Computed values

When W(110) on LiF(110) (rock salt structure) is calculated with r2SCAN+rVV10, the vertical distance across the interface is 2.24 Å.

We ran r2SCAN+rVV10 on Pt(111) on La-ended La2SiO5(010) (X1 oxyorthosilicate structure) and found that its vertical distance across the interface is 2.34 Å.

When tetragonal zirconia-type ZrO₂(001) with a TiAl(101) overlayer is calculated with r2SCAN+rVV10, the vertical distance across the interface is 1.30 Å.

We ran r2SCAN+rVV10 on Y₂SiO₅(001) with a Ni(001) overlayer and found that its vertical distance across the interface is 2.05 Å.

When Y₂Si₂O₇(111) with an Ag(001) overlayer is calculated with r2SCAN+rVV10, the vertical distance across the interface is 2.25 Å.

When NaTaO₃(010) with a Ni(001) overlayer is calculated with r2SCAN+rVV10, the vertical distance across the interface is 1.99 Å.

We ran r2SCAN+rVV10 on rutile-type GeO₂(100) with a Pt₃Sn(111) overlayer and found that its vertical distance across the interface is 2.81 Å.

When La₂O₃(0001) with a Pt(111) overlayer is calculated with r2SCAN+rVV10, the vertical distance across the interface is 2.08 Å.